compound & theory & work of separation [J/m²] & shortest distance across [Å] & interface dipole [eV] \\
\hline
SrZn$_{2}$As$_{2}$ (0001) covered by hexagonal BN (0001) & r2SCAN+rVV10 & 0.419 & 2.92 & -0.865 \\